Simulation summary

Calculations on Zr$_3$SbS$_8$ (space group R$\bar{3}$m, No. 166) with r2SCAN+rVV10 yield a ħω_p (intraband, unscreened) of 1.95 eV, a minimum unscreened plasma energy over polarizations of 0.36 eV, a ħω of the lowest plasmon of 0.70 eV, a threshold photon energy ħω_ib for interband absorption of 1.07 eV, an optical transparency window width ΔE above the plasmon of 0.37 eV and an opaque-surface solar absorptance α$_{sol}$ of 71 %.